Q: What does r²SCAN with HSE06 band edges give for V_O in magnesite (MgCO₃) [R3̄c]?
A: The emission FWHM at 300 K for electron capture in charge state +1 is 1.11 eV.

Q: What does r²SCAN with HSE06 band edges give for V_Sc in Ca1 O4 Sc2 [Fd3̄m]?
A: The emission FWHM at 300 K for electron capture in charge state -2 is 0.66 eV.

Task: estimate the r²SCAN+rVV10 with HSE06 band edges result for Sb_Ga in ordered GaSb₀.₇₅As₀.₂₅ [I4̄2m].
Answer: emission FWHM at 300 K for electron capture in charge state +2 0.21 eV

Q: What does r²SCAN+rVV10 with HSE06 band edges give for V_Te in Ga1 La1 Te2 [P2₁/m] (site 2e at 0.72 0.25 0.93)?
A: The emission FWHM at 300 K for electron capture in charge state +1 is 0.31 eV.

Q: What does DD-RSH-CAM give for V_O in ordered Hf₀.₅Zr₀.₅O₂ [P2₁] (site 2a at 0.43 0.14 0.37) (remark: further charges may be stable)?
A: The emission FWHM at 300 K for hole capture in charge state +1 is 0.64 eV.

Task: estimate the r²SCAN+rVV10 with HSE06 band edges result for Al_Sb in Al2 Cs3 Sb3 [P2₁/m] (site 2e at 0.32 0.25 0.46).
Answer: emission FWHM at 300 K for electron capture in charge state +1 0.36 eV

Q: What does r²SCAN with HSE06 band edges give for La_Li in rhombohedral LiNbO₃ [R3c] (remark: further charges may be stable)?
A: The emission FWHM at 300 K for electron capture in charge state +3 is 0.66 eV.

Q: What does r²SCAN with HSE06 band edges give for Sb_Ge in wurtz-stannite Ag₂CdGeS₄?
A: The emission FWHM at 300 K for hole capture in charge state 0 is 0.38 eV.

Task: estimate the r²SCAN+rVV10 with HSE06 band edges result for Se_Zn in ordered Mg₀.₅Zn₀.₅Se [Cm] (site 2a at 0.75 0 0.25) (remark: further charges may be stable).
Answer: emission FWHM at 300 K for hole capture in charge state -2 0.36 eV

Task: estimate the r²SCAN+rVV10 with HSE06 band edges result for Re_W in ordered W₀.₅Mo₀.₅TeSe [P6̄m2].
Answer: emission FWHM at 300 K for hole capture in charge state 0 0.23 eV

Q: What does r²SCAN with HSE06 band edges give for V_Sr in In2 O5 Sr2 [C2/m] (remark: further charges may be stable)?
A: The emission FWHM at 300 K for electron capture in charge state -1 is 0.58 eV.

Q: What does r²SCAN with HSE06 band edges give for Se vacancy in Cu3NbSe2S2 [Cmm2]?
A: The emission FWHM at 300 K for electron capture in charge state +1 is 0.30 eV.

Task: estimate the HSE06 result for Ca_Si in α-Si₃N₄ [P31c] (site 6c at 0.08 0.51 0).
Answer: emission FWHM at 300 K for electron capture in charge state -1 0.72 eV

Task: estimate the r²SCAN with HSE06 band edges result for Mo_Nb in Nb9 O25 P1 [I4̄] (site 8g at 0.11 0.22 -0.01) (remark: further charges may be stable; By its imaginary polar vibration the perfect crystal would distort at 0 K, and these numbers are for the undistorted form).
Answer: emission FWHM at 300 K for hole capture in charge state 0 0.65 eV

Task: estimate the r²SCAN+rVV10 with HSE06 band edges result for P_Se in Se3 Zr1 [P2₁/m] (site 2e at 0.04 0.25 0.83).
Answer: emission FWHM at 300 K for electron capture in charge state 0 0.27 eV

Task: estimate the r²SCAN with HSE06 band edges result for Sr vacancy in SrCaNF [R3m].
Answer: emission FWHM at 300 K for electron capture in charge state -1 0.47 eV

Task: estimate the r²SCAN with HSE06 band edges result for interstitial Ta in HoTaO4 [C2/c].
Answer: emission FWHM at 300 K for hole capture in charge state +3 0.58 eV